Calculated properties

[phonons alone in r2SCAN, at 300 K] F1 K2 Na5 (P-3m1): electron λ_mfp (300 K, r2SCAN) = 27.4 nm
[phonons alone in r2SCAN, at 300 K] Ta4C3 (R3m): electron λ_mfp (300 K, r2SCAN) = 8.0 nm
[phonons alone in r2SCAN, at 300 K] N6 Y8 Zr1 (R-3): electron λ_mfp (300 K, r2SCAN) = 6.6 nm